{"formula": "I", "sg": "I4/mmm", "xc": "r2SCAN+rVV10", "DOS within ~0.2 eV of EF [states/eV per atom]": 0.449}